Simulation summary

Task: estimate the r²SCAN result for GdBi2AuO6 (P2/m).
Answer: lattice vibrational entropy at 50 K 30 J/(mol K), lattice vibrational entropy at 100 K 85 J/(mol K), lattice vibrational entropy at 200 K 182 J/(mol K), lattice vibrational entropy at 298 K 259 J/(mol K), lattice vibrational entropy at 600 K 416 J/(mol K) and lattice vibrational entropy at 1000 K 539 J/(mol K)

Task: estimate the r2SCAN+rVV10 result for Sn$_{5}$Se$_{7}$ (No. 12).
Answer: lattice vibrational entropy at 50 K 95 J/(mol K), lattice vibrational entropy at 100 K 229 J/(mol K), lattice vibrational entropy at 200 K 412 J/(mol K), lattice vibrational entropy at 298 K 526 J/(mol K), lattice vibrational entropy at 600 K 732 J/(mol K) and lattice vibrational entropy at 1000 K 884 J/(mol K)

Q: What does r²SCAN give for aragonite-type PrBO$_{3}$?
A: The lattice vibrational entropy at 50 K is 5.5 J/(mol K), the lattice vibrational entropy at 100 K is 23.0 J/(mol K), the lattice vibrational entropy at 200 K is 59.5 J/(mol K), the lattice vibrational entropy at 298 K is 89.0 J/(mol K), the lattice vibrational entropy at 600 K is 155.5 J/(mol K) and the lattice vibrational entropy at 1000 K is 213.0 J/(mol K).

Q: What does r2SCAN+U give for Mn$_{3}$SiS$_{2}$F$_{6}$ (No. 5)?
A: The lattice vibrational entropy at 50 K is 26 J/(mol K), the lattice vibrational entropy at 100 K is 86 J/(mol K), the lattice vibrational entropy at 200 K is 199 J/(mol K), the lattice vibrational entropy at 298 K is 289 J/(mol K), the lattice vibrational entropy at 600 K is 475 J/(mol K) and the lattice vibrational entropy at 1000 K is 623 J/(mol K).

Task: estimate the r²SCAN result for Ho$_{3}$Cu$_{3}$Sb$_{4}$ (No. 220).
Answer: lattice vibrational entropy at 50 K 52 J/(mol K), lattice vibrational entropy at 100 K 155 J/(mol K), lattice vibrational entropy at 200 K 304 J/(mol K), lattice vibrational entropy at 298 K 398 J/(mol K), lattice vibrational entropy at 600 K 570 J/(mol K) and lattice vibrational entropy at 1000 K 696 J/(mol K)

Task: estimate the r2SCAN+rVV10 result for Al$_{2}$Te$_{5}$ (No. 87).
Answer: lattice vibrational entropy at 50 K 50.4 J/(mol K), lattice vibrational entropy at 100 K 119.7 J/(mol K), lattice vibrational entropy at 200 K 216.3 J/(mol K), lattice vibrational entropy at 298 K 280.7 J/(mol K), lattice vibrational entropy at 600 K 399.0 J/(mol K) and lattice vibrational entropy at 1000 K 487.2 J/(mol K)

Q: What does r²SCAN give for YZrN$_{2}$ (No. 166)?
A: The lattice vibrational entropy at 50 K is 2.4 J/(mol K), the lattice vibrational entropy at 100 K is 15.2 J/(mol K), the lattice vibrational entropy at 200 K is 48.4 J/(mol K), the lattice vibrational entropy at 298 K is 77.6 J/(mol K), the lattice vibrational entropy at 600 K is 139.2 J/(mol K) and the lattice vibrational entropy at 1000 K is 188.4 J/(mol K).

Task: estimate the r²SCAN result for hexagonal InGaO$_{3}$.
Answer: lattice vibrational entropy at 50 K 5.0 J/(mol K), lattice vibrational entropy at 100 K 21.0 J/(mol K), lattice vibrational entropy at 200 K 59.0 J/(mol K), lattice vibrational entropy at 298 K 93.0 J/(mol K), lattice vibrational entropy at 600 K 168.5 J/(mol K) and lattice vibrational entropy at 1000 K 229.0 J/(mol K)

Task: estimate the r²SCAN result for Y$_{2}$CoIn$_{8}$ (No. 123).
Answer: lattice vibrational entropy at 50 K 68 J/(mol K), lattice vibrational entropy at 100 K 190 J/(mol K), lattice vibrational entropy at 200 K 358 J/(mol K), lattice vibrational entropy at 298 K 463 J/(mol K), lattice vibrational entropy at 600 K 651 J/(mol K) and lattice vibrational entropy at 1000 K 791 J/(mol K)

Q: What does r²SCAN give for ScCrS3 (R-3)?
A: The lattice vibrational entropy at 50 K is 6.0 J/(mol K), the lattice vibrational entropy at 100 K is 29.0 J/(mol K), the lattice vibrational entropy at 200 K is 83.0 J/(mol K), the lattice vibrational entropy at 298 K is 124.5 J/(mol K), the lattice vibrational entropy at 600 K is 206.5 J/(mol K) and the lattice vibrational entropy at 1000 K is 269.0 J/(mol K).

Task: estimate the r2SCAN+U result for V3O5 (P-1).
Answer: lattice vibrational entropy at 50 K 3.2 J/(mol K), lattice vibrational entropy at 100 K 19.2 J/(mol K), lattice vibrational entropy at 200 K 71.2 J/(mol K), lattice vibrational entropy at 298 K 123.2 J/(mol K), lattice vibrational entropy at 600 K 240.8 J/(mol K) and lattice vibrational entropy at 1000 K 337.6 J/(mol K)
Experiment gives V3O5 (P2/c) a standard entropy of 163 J/(mol K) (298 K).

Task: estimate the r²SCAN result for Ba$_{3}$Al$_{5}$ (No. 194).
Answer: lattice vibrational entropy at 50 K 49.6 J/(mol K), lattice vibrational entropy at 100 K 122.4 J/(mol K), lattice vibrational entropy at 200 K 232.8 J/(mol K), lattice vibrational entropy at 298 K 305.6 J/(mol K), lattice vibrational entropy at 600 K 440.8 J/(mol K) and lattice vibrational entropy at 1000 K 542.4 J/(mol K)

Task: estimate the r2SCAN+U+rVV10 result for Cs$_{3}$CoCl$_{5}$ (No. 140).
Answer: lattice vibrational entropy at 50 K 90.0 J/(mol K), lattice vibrational entropy at 100 K 195.3 J/(mol K), lattice vibrational entropy at 200 K 329.4 J/(mol K), lattice vibrational entropy at 298 K 414.0 J/(mol K), lattice vibrational entropy at 600 K 567.9 J/(mol K) and lattice vibrational entropy at 1000 K 681.3 J/(mol K)

Q: What does r2SCAN+rVV10 give for Tl2CN2 (P-1)?
A: The lattice vibrational entropy at 50 K is 42.0 J/(mol K), the lattice vibrational entropy at 100 K is 82.0 J/(mol K), the lattice vibrational entropy at 200 K is 137.0 J/(mol K), the lattice vibrational entropy at 298 K is 173.5 J/(mol K), the lattice vibrational entropy at 600 K is 246.0 J/(mol K) and the lattice vibrational entropy at 1000 K is 304.0 J/(mol K).

Task: estimate the r2SCAN+U result for SrVO(PO$_{4}$) (No. 15).
Answer: lattice vibrational entropy at 50 K 8.8 J/(mol K), lattice vibrational entropy at 100 K 34.4 J/(mol K), lattice vibrational entropy at 200 K 91.2 J/(mol K), lattice vibrational entropy at 298 K 140.8 J/(mol K), lattice vibrational entropy at 600 K 253.6 J/(mol K) and lattice vibrational entropy at 1000 K 348.0 J/(mol K)

Q: What does r²SCAN give for Ca$_{2}$TiSn$_{2}$O$_{8}$ (No. 12)?
A: The lattice vibrational entropy at 50 K is 13 J/(mol K), the lattice vibrational entropy at 100 K is 55 J/(mol K), the lattice vibrational entropy at 200 K is 153 J/(mol K), the lattice vibrational entropy at 298 K is 243 J/(mol K), the lattice vibrational entropy at 600 K is 439 J/(mol K) and the lattice vibrational entropy at 1000 K is 598 J/(mol K).